| Compound | Symmetry | Case | Functional | Result |
|---|---|---|---|---|
| CsCl-type RuV | - | at 600 K | r²SCAN | frequency at 50% cumulative lattice thermal conductivity 120 1/cm; frequency at 90% cumulative lattice thermal conductivity 226 1/cm |
| MgPdPt | P63/mmc | - | r²SCAN | Pd quadrupolar coupling constant CQ (absolute value) 82.5 MHz; highest NQR transition frequency for Pd 24.7 MHz |
| PuLa3Rb3O8 | R-3m | - | r²SCAN+U | mean atomic volume 21 Å³ per atom |
| double perovskite ReSr2LiO6 | I4/m | - | HSE | computed VBM–CBM gap 3.3 eV |